DFT results

r²SCAN gives hexagonal TaFeB (P-62m, hexagonal) a M_tot per f.u. of 0.3 Bohr magnetons. r²SCAN predicts that monoclinic NiCoS4 (P21/c, monoclinic) has a M_tot per f.u. of 1.00 Bohr magnetons. r²SCAN gives tetragonal cesium tetrabromopalladate(II) (I4/mmm, tetragonal) a M_tot per f.u. of 0.00 Bohr magnetons. PBE predicts that CoRh2O4 (Fd-3m) (remark: other calculations of this phase find no net moment) has a M_tot per f.u. of 3.00 Bohr magnetons. r2SCAN+rVV10 gives trigonal NaBaAu2Sb2 (P-3m1, trigonal) a M_tot per f.u. of 0.00 Bohr magnetons. r2SCAN+rVV10 gives cubic Tm2MgSe4 (Fd-3m, cubic) (remark: 4f moments left out) a M_tot per f.u. of 0.00 Bohr magnetons. PBEsol predicts that monoclinic FeCoNiAu3 (Pm, monoclinic) (remark: another spin order may be lower) has a M_tot per f.u. of 5.10 Bohr magnetons. r2SCAN+rVV10 predicts that tetragonal CaIn2Te4 (P4/nbm, tetragonal) has a M_tot per f.u. of 0.00 Bohr magnetons. r2SCAN+rVV10 predicts that orthorhombic TlBaI3 (Cmcm, orthorhombic) has a M_tot per f.u. of 0.00 Bohr magnetons. r²SCAN gives tetragonal Sc3TiPd4 (P4/mmm, tetragonal) a M_tot per f.u. of 0.00 Bohr magnetons. r²SCAN gives BiCoTe (P213) a M_tot per f.u. of 0.00 Bohr magnetons. PBEsol predicts that orthorhombic SmPtGe (Cmcm, orthorhombic) has a M_tot per f.u. of 0.00 Bohr magnetons.